## Pd3Au2In2 (C2/m)
BEEF-vdW results
unit cell volume (14 atoms): 253.7 Å³
volume per atom: 18.12 Å³

## orthorhombic WTaCN (Pmn21)
PET-MAD-S 1.6 (machine-learned potential) results
unit cell volume: 85.62 Å³
number of atoms in the cell: 8

## tetragonal Sn2Ag4RaSb2 (I4/mmm)
r²SCAN+rVV10 results
unit cell volume: 454.7 Å³
number of atoms in the cell: 18

## tetragonal Na3SeO4F (I4/mcm)
DFT-r2SCAN results
unit cell volume: 456.0 Å³
number of formula units Z: 4

## orthorhombic Co2BaCN (Fmmm)
DFT-PBEsol results
unit cell volume: 663.2 Å³
number of atoms in the cell: 40

## calcite-type AlBO3 (R-3c)
CHGNet 0.3.0 (machine-learned potential) results
unit cell volume (hexagonal axes, Z = 6): 242.8 Å³
volume per atom: 8.092 Å³

## C15 Pt2La
r²SCANh results
unit cell volume (24 atoms): 476.2 Å³

## TaRh7 (Fm-3m)
DFT-HSE06 results
unit cell volume: 444.7 Å³
number of formula units Z: 4

## monoclinic Co2PdPtSi4 (Pm)
PET-OMat-S (machine-learned potential) results
unit cell volume: 107.8 Å³
number of atoms in the cell: 8
volume per atom: 13.48 Å³

## rhombohedral NiPtFe2 (R-3m)
EAM (force field) results
unit cell volume (hexagonal axes): 143.5 Å³
number of atoms in the cell: 12

## Mg2MnOsO6 (P21/c)
PBE+U results
unit cell volume (20 atoms): 211.2 Å³

## tetragonal Ru2TaTi (P4/mmm)
DFT-PBEsol results
unit cell volume (4 atoms): 59.15 Å³

## cubic CuPtTiMg (F-43m)
HSE12s results
unit cell volume: 240.8 Å³
number of formula units Z: 4
volume per atom: 15.05 Å³

## FeCr2S4 (C2/m)
DFT-r2SCAN results
unit cell volume (14 atoms): 235.9 Å³

## tetragonal MgSnN2 (magnesium tin nitride) (I-42d)
DFT-PBE results
unit cell volume (Z = 4): 229.2 Å³
volume per atom: 14.33 Å³

## tetragonal PdAg9 (P4/m)
SevenNet-0 (machine-learned potential) results
unit cell volume: 177.8 Å³
number of formula units Z: 1